Computed values

1. rhombohedral RbZn2(BO3)Cl2 (R32): r²SCAN (remark: signs depend on the cell's orientation) Pockels tensor component r11 (electronic part) 0.42 pm/V, Pockels tensor component r41 (electronic part) 0.00 pm/V
2. triclinic Ba2YAlSe5 (P-1), fluorine at the selenium position, site 2i at 0.01 0.76 0.51, in the growth that favours it most: r2SCAN+rVV10 with HSE06 band edges E_form (E_F at midgap) 0.14 eV